Computed values

Within r2SCAN+rVV10, BiTaF8 [P2_1/m, #11] is found to have a Pugh ratio (K/G) of 2.14, a longitudinal acoustic velocity of 2.91 km s⁻¹, a sound velocity vT (shear mode) of 1.56 km s⁻¹, an average speed of sound of 1.75 km s⁻¹, a Debye characteristic temperature of 213 K and a κph,min of 0.56 W m⁻¹ K⁻¹.

Within DFT-r2SCAN, Pt2Mo-type VNi2 (for T = 300 K) is found to have a median MFP of heat-carrying phonons of 20 nm, a median group speed of heat-conducting phonon modes of 2.8 km s⁻¹ and a thermal-conductivity-weighted median phonon lifetime of 7.2 ps.

ordered InP0.25As0.25Sb0.5 [C2, #5] was studied in DFT-PBEsol, where its energy relative to the P-4m2 ordering equals -5.493 meV per atom.

KNa2P3O9 [P-1, #2] was studied in DFT-r2SCAN, where its electron band mass equals 0.53 mₑ.

Within r2SCAN+rVV10 with HSE06 band edges, Al on Mg's site in MgCdSe2 [P-4m2] (in the growth that favours it most) (remark: further charges may be stable) is found to have a defect formation energy of the +1 charge state for EF at the valence band edge of -1.73 eV and a defect formation energy of the 0 charge state for EF at the valence band edge of 0.73 eV.

The In–Ir exchange defect in IrIn3 [Pnma, #62] (charge: 0) was studied in DFT-r2SCAN, where its ΔE for site exchange of a nearby atom pair equals 2.57 eV.

Within DFT-r2SCAN, Mg3Hf5 [Pmm2] is found to have a N(EF) of 0.65 per eV per atom.

Within r2SCAN+rVV10 with HSE06 band edges, F incorporated on the S sublattice in ordered MoSe0.5S1.5 [P3m1, #156] (1a site (0, 0, 0.37), most favorable growth conditions for the defect) (remark: further charges may be stable) is found to have a midgap formation energy of 1.23 eV.